According to time-dependent r2SCAN, Hf4C3N [R-3m] has a main peak position of the TDDFT energy-loss function of 22.4 eV.